{"compound": "Mg2ZnBN3", "space_group": "P63/mmc", "method": "DFT-HSE06", "theoretical bandgap [eV]": 2.08}
{"compound": "Li4B2O5", "space_group": "C2/c", "method": "DFT-r2SCAN", "theoretical bandgap [eV]": 5.62}
{"compound": "YbPO4", "space_group": "I41/amd", "method": "r2SCAN+D4", "theoretical bandgap [eV]": 0.93}
{"compound": "C2H12CuN8O8", "space_group": "C2/c", "method": "DFT-HSE06", "theoretical bandgap [eV]": 3.04}
{"compound": "Sc2CdGa", "space_group": "Fm-3m", "method": "DFT-HSE06", "theoretical bandgap [eV]": 0.00}
{"compound": "B4P3Sb", "space_group": "P3m1", "method": "PBE0-1/3", "theoretical bandgap [eV]": 1.73}
{"compound": "Rb2SrV4O12", "space_group": "P4/nbm", "method": "DFT-r2SCAN", "theoretical bandgap [eV]": 3.19}
{"compound": "CuAl5Se8", "space_group": "F-43m", "method": "DFT-HSE06", "theoretical bandgap [eV]": 1.63}
{"compound": "Ti2NbCN2", "space_group": "I4mm", "system": "(100) surface, 9.1 Å film", "method": "DFT-r2SCAN", "theoretical bandgap [eV]": 0.00}
{"compound": "Cr2OSe", "space_group": "P21/m", "method": "DFT-HSE06", "theoretical bandgap [eV]": 1.81}
{"compound": "Li2FeI4", "space_group": "Pnma", "method": "DFT-HSE06", "theoretical bandgap [eV]": 3.06}
{"compound": "Rh2CoPtAl4", "space_group": "R-3m", "system": "ε_biax = +2% in the (0001) plane", "method": "DFT-r2SCAN", "theoretical bandgap [eV]": 0.00}